First-principles data

Formula	Space group	Functional	Remark	Result
Tl2AgSrCl5 (thallium silver strontium chloride)	Cmc21	r²SCAN+rVV10	-	per-atom electron population of the occupied Tl(6s) states 2.0; Tl 6s-band center vs. VBM (occupied states) -3.25 eV; per-atom electron population of the occupied Tl(6p) states 0.8; per-atom electron population of the occupied Ag(4d) states 9.9; Ag 4d-band center vs. VBM (occupied states) -1.67 eV; per-atom electron population of the occupied Cl(3p) states 5.6
YbPS3	P21/c	r2SCAN	-	energy above the ground-state hull 0.0 meV/atom; cohesive energy Ec 4.07 eV/atom; calculated density 4.63 g/cm³; formation energy per atom including spin-orbit coupling -1.198 eV/atom
KBaAs (potassium barium arsenide)	P63/mmc	r²SCAN+rVV10 shifted to the HSE06 gap	-	no(589 nm) 3.46; n (E ∥ c, λ = 589 nm) 3.03
Pd14ZnAl	P4/mmm	r2SCAN	-	Im ε_inter at ħω = 0.5 eV 95; Im ε_inter at ħω = 0.75 eV 68; Im ε_inter at ħω = 1 eV 52; Im ε_inter at ħω = 1.25 eV 36; Im ε_inter at ħω = 1.5 eV 27; Im ε_inter at ħω = 2 eV 19
Ni (111) deposited on MnP-structured NiGe (210)	-	r²SCAN+rVV10	this method failed its lab check	interfacial work of separation 3.02 J/m2; metal–substrate work of adhesion Wa (not exceeding 2σ_metal) 3.02 J/m2; wetting angle 77 degrees
MnFeSbO6	P42nm	r²SCAN+U	-	maximum phonon frequency 773 cm-1; phonon band center 408 cm-1; Debye temperature ΘD based on the mean phonon frequency ⟨ω⟩ 782 K; largest gap in the vibrational density of states (VDOS) 50 cm-1; E_ZPE 75.8 meV/atom; constant-volume specific heat capacity at 298 K 0.491 kJ/(kg K)
Na2YScS4 (sodium yttrium scandium sulfide)	P2/m	HSE06	-	computed direct gap Eg^dir 2.95 eV; computed band gap including spin-orbit coupling 2.90 eV
Ba2CaP2 (barium calcium phosphide)	P21/c	r²SCAN+rVV10	-	bulk modulus 36 GPa